First-principles data

crystal  symmetry  theory  result
triclinic C22H40N10O8  P-1, triclinic  r2SCAN+rVV10  unit cell volume 678.4 Å³; number of atoms in the cell 80; volume per atom 8.480 Å³
Tc3CoRu9  Pm  r2SCAN  volume of the conventional unit cell (Z = 1) 178.6 Å³
hexagonal sodium antimonide  -  r2SCAN+rVV10  cell volume (8 atoms) 230.0 Å³; volume per atom 28.75 Å³
orthorhombic Ti3Ge  Cmcm, orthorhombic  r2SCAN  cell volume V 256.3 Å³; number of formula units Z 4
tetragonal Hg2BeSeTe2  I-4m2, tetragonal  SevenNet-l3i5 (machine-learned potential)  volume of the unit cell (12 atoms) 355.4 Å³
CoScVS4  C2/m  r2SCAN+rVV10  conventional cell volume 527.5 Å³; number of formula units Z 4
rhombohedral Na4SSe  R-3m, rhombohedral  r2SCAN  unit cell volume (hexagonal axes) 437.3 Å³; number of atoms in the cell 18
trigonal barium metatantalate (BaTa2O6)  P-31m, trigonal  PBEsol  unit-cell volume (Z = 1) 138.9 Å³; volume per atom 15.44 Å³